crystal & space group & theory & result \\
\hline
hexagonal LuSiB & P$\bar{6}$m2, #187 & PBEsol & cell volume V (Z = 1) 40.98 Å³; volume per atom 13.66 Å³ \\
orthorhombic Co$_2$IrSi$_6$ & Immm, #71 & PET-OMat-S (machine-learned potential) & unit cell volume 248.8 Å³; number of formula units Z 2 \\
orthorhombic Zn$_4$Ag$_4$Ba$_3$ & Immm, #71 & r2SCAN & unit cell volume (Z = 2) 583.0 Å³; volume per atom 26.50 Å³ \\
tetragonal strontium tungstate (SrWO$_4$) & I4$_1$/amd, #141 & PET-MAD-S 1.6 (machine-learned potential) & cell volume 406.2 Å³; number of atoms in the cell 24 \\
orthorhombic ordered W$_{0.25}$Mo$_{0.75}$ & Cmmm, #65 & rev-vdW-DF2 & cell volume V (8 atoms) 125.6 Å³ \\
orthorhombic LiNa$_2$As & Cmcm, #63 & r2SCAN+rVV10 & cell volume (16 atoms) 356.3 Å³; volume per atom 22.27 Å³ \\
Mo6Ru7 & R-3m & PBEsol & unit cell volume (hexagonal axes) 570.8 Å³; number of atoms in the cell 39 \\
tetragonal Nb$_2$Ta$_5$ & I4/mmm, #139 & r2SCAN & conventional cell volume (14 atoms) 252.8 Å³; volume per atom 18.06 Å³ \\
tetragonal strontium orthosilicate (Sr$_2$SiO$_4$) & I4/mmm, #139 & rigid-ion Morse (force field) & volume of the unit cell 174.8 Å³; number of atoms in the cell 14; volume per atom 12.49 Å³ \\
TaGe & F-43m & PET-MAD-S 1.6 (machine-learned potential) & unit cell volume (Z = 4) 196.3 Å³ \\
monoclinic In$_5$Te$_6$ & C2/m, #12 & PBEsol & volume of the conventional unit cell 658.2 Å³; number of formula units Z 2 \\
tetragonal GaNi$_2$Mn$_2$ & I4mm, #107 & r2SCAN & unit cell volume 127.6 Å³; number of formula units Z 2; volume per atom 12.76 Å³ \\